First-principles data

AgMg2InTe4 (I-42m) by ensemble Monte Carlo (on r²SCAN's valleys corrected by HSE06) => fall of the electrons' velocity between the field of its maximum and twice that field 20 %, maximum drift velocity of electrons 1.16 10⁷ cm/s, field at which electrons reach 90% of their maximum velocity 18 kV/cm, electron mobility along the field by Monte Carlo 750 cm²/(V s), mean energy of electrons at 20 kV/cm 0.106 eV, mean velocity of electrons over their first 50 nm at 20 kV/cm 0.93 10⁷ cm/s